Calculated properties

Task: estimate the SCAN+rVV10 result for TiAuZnIn (No. 216).
Answer: unit cell volume 270.2 Å³ and number of formula units Z 4

Task: estimate the r²SCAN+D3(BJ) result for CdSnO₂ (No. 25).
Answer: unit cell volume 200.7 Å³ and number of formula units Z 3

Task: estimate the r2SCAN meta-GGA result for NaTaO3 (Cmcm).
Answer: unit cell volume 470.8 Å³ and number of formula units Z 8

Q: What does DFT (PBEsol) give for IrRh2Co2Ni3 (Fmmm)?
A: The unit cell volume (Z = 4) is 377.5 Å³.

Task: estimate the DFT (PBEsol) result for Au₂Ag₂Sn (No. 15).
Answer: unit cell volume 359.2 Å³, number of formula units Z 4 and volume per atom 17.96 Å³

Task: estimate the r2SCAN meta-GGA result for AuGe₅Te₄ (No. 166).
Answer: unit cell volume (hexagonal axes) 740.7 Å³ and number of formula units Z 3

Q: What does r2SCAN meta-GGA give for Al₃ReO₈ (No. 65)?
A: The unit cell volume is 227.5 Å³ and the number of formula units Z is 2.

Q: What does DFT (PBEsol) give for Pd₂Cd (No. 194)?
A: The unit cell volume is 402.0 Å³ and the number of formula units Z is 8.

Q: What does r2SCAN meta-GGA give for SrPdS₂ (No. 63)?
A: The unit cell volume is 376.0 Å³ and the number of atoms in the cell is 16.

Task: estimate the MS-B86bl result for Sc₂SbSe (No. 123).
Answer: unit cell volume (4 atoms) 93.28 Å³

Task: estimate the r2SCAN meta-GGA result for Na₂BeSiO₄ (No. 14).
Answer: unit cell volume (Z = 4) 343.4 Å³ and volume per atom 10.73 Å³

Q: What does r2SCAN meta-GGA give for Y₂Rh₅SnSi₂ (No. 127)?
A: The unit cell volume is 333.4 Å³, the number of atoms in the cell is 20 and the volume per atom is 16.67 Å³.

Q: What does rev-vdW-DF2 give for MgTlAs (R-3m)?
A: The unit cell volume (hexagonal axes, Z = 6) is 487.1 Å³ and the volume per atom is 27.06 Å³.

Task: estimate the DFT (PBE) result for Au₂In (No. 194).
Answer: unit cell volume (Z = 2) 118.2 Å³

Q: What does HSE06 hybrid DFT give for Mg₂MnHgTe₄ (No. 156) (remark: not the ground state)?
A: The unit cell volume (8 atoms) is 271.5 Å³.

Q: What does TM give for Cs2LiInCl6 (P-3m1)?
A: The unit cell volume is 274.7 Å³ and the number of formula units Z is 1.

Task: estimate the DFT (PBEsol) result for Fe₄Ni₂GaSn (No. 115).
Answer: unit cell volume (Z = 1) 97.57 Å³

Task: estimate the r2SCAN meta-GGA result for BaRhZn3 (Pm-3m).
Answer: unit cell volume 114.8 Å³ and number of formula units Z 1

Q: What does optB88-vdW give for 1T-NbS₂?
A: The unit cell volume (Z = 1) is 59.23 Å³.

Task: estimate the N12 result for ordered ScZn₀.₇₅Cd₀.₂₅Sn (No. 44).
Answer: unit cell volume 476.3 Å³ and number of atoms in the cell 24

Task: estimate the r2SCAN meta-GGA result for HfZr2Co (Cmc21).
Answer: unit cell volume 313.3 Å³, number of atoms in the cell 16 and volume per atom 19.58 Å³

Q: What does vdW-DF3-opt2 give for γ-Ge3N4 (Fd-3m)?
A: The unit cell volume (Z = 8) is 565.0 Å³.

Q: What does rev-vdW-DF2 give for Be2BrCl3 (Cm)?
A: The unit cell volume is 275.1 Å³ and the number of formula units Z is 2.

Task: estimate the SevenNet-0 (machine-learned potential) result for BaSrCaF₆ (No. 44).
Answer: unit cell volume (Z = 2) 307.2 Å³

Q: What does DFT-LDA give for CaZnCu₄ (No. 187)?
A: The unit cell volume (6 atoms) is 85.47 Å³.

Q: What does DFT (PBEsol) give for ZnO (No. 136)?
A: The unit cell volume is 99.27 Å³ and the number of formula units Z is 4.

Q: What does HSE06 hybrid DFT give for PbSiS4 (I-4)?
A: The unit cell volume is 322.8 Å³ and the number of formula units Z is 2.

Q: What does r2SCAN meta-GGA give for La3Pt8Ga3 (C2/m)?
A: The unit cell volume is 547.7 Å³ and the number of formula units Z is 2.

Q: What does HSE06 hybrid DFT give for Ir₂WO₆ (No. 136)?
A: The unit cell volume (Z = 2) is 195.5 Å³.

Task: estimate the r²SCAN+D3(BJ) result for AlSeCl (No. 59).
Answer: unit cell volume 128.2 Å³ and number of atoms in the cell 6

Q: What does r²SCAN+rVV10 give for ordered ZnTe₀.₂Se₀.₈ (No. 156)?
A: The unit cell volume (20 atoms) is 471.2 Å³ and the volume per atom is 23.56 Å³.

Q: What does r2SCAN meta-GGA give for AgCdGaTe₃ (No. 9)?
A: The unit cell volume (24 atoms) is 773.5 Å³ and the volume per atom is 32.23 Å³.